Simulation summary

1. Cu1 Lu1 Mg3 S5 (space group P3m1): HSEsol unit-cell volume (10 atoms) 182.5 Å³
2. Cu1 Pd1 Sr4 Zn2 (space group P-6): DFT (r2SCAN) cell volume (24 atoms) 795.0 Å³
3. Al2 Ni1 (space group Fm-3m): MACE-MPA-0 (machine-learned potential) unit cell volume (12 atoms) 182.4 Å³
4. Hf2 N1 S1 (space group P4/mmm): MS2 cell volume 56.39 Å³, number of formula units Z 1
5. La3 Na4 O24 Sr1 Ta2 V6 (space group C2): DFT (r2SCAN) unit cell volume 919.2 Å³, number of atoms in the cell 80
6. H1 Hf1 I1 Se1 (space group R3m): HSE06+D3 conventional cell volume (hexagonal axes) 244.2 Å³, number of atoms in the cell 12
7. O8 P2 V3 (space group R-3m): r2SCAN+U unit cell volume (hexagonal axes, 39 atoms) 402.5 Å³, volume per atom 10.32 Å³
8. ZrTiPdPtSi2 (space group I212121): MS1 unit-cell volume 425.3 Å³, number of formula units Z 4